Simulation summary

We ran r²SCAN on monoclinic Hf2Ta3Si4 (P21/c, #14) and found that its cell volume V is 292.3 Å³ and its number of atoms in the cell is 18.

When orthorhombic V2O5 (Fdd2, #43) is calculated with r²SCAN, the cell volume V is 1020 Å³ and the number of formula units Z is 8.

When monoclinic La3LuO6 (Cm, #8) is calculated with DFT-LDA, the cell volume V is 294.1 Å³ and the number of formula units Z is 2.

When orthorhombic TiMo2Ni9 (Fmmm, #69) is calculated with HSEsol, the cell volume V (48 atoms) is 532.8 Å³.